Compound; Symmetry; Functional; Result
monoclinic Sn3Bi2LaO6Br3; Cm; r2SCAN; unit cell volume (Z = 2) 603.2 Å³
cubic ZnTlY3P4; P-43m; PET-OMat-S (machine-learned potential); unit cell volume (9 atoms) 274.0 Å³
tetragonal Al3AsSb2; P-4m2; PET-OMat-S (machine-learned potential); unit cell volume (Z = 2) 334.5 Å³
orthorhombic Al5Ta3; Pmmm; PET-MAD-S 1.6 (machine-learned potential); unit cell volume (8 atoms) 128.2 Å³
orthorhombic AlInO2; Pna21; r²SCAN+rVV10; "unit cell volume 253.9 Å³; number of formula units Z 4"
MgGeAs2; P3m1; PBEsol; "unit cell volume 100.6 Å³; number of formula units Z 1"
monoclinic ordered Y2Hf0.5Zr0.5N3; C2/m; PBEsol; "unit cell volume (24 atoms) 317.0 Å³; volume per atom 13.21 Å³"
orthorhombic In4PAs3; Pmm2; PET-MAD-S 1.6 (machine-learned potential); "unit cell volume 221.7 Å³; number of formula units Z 1"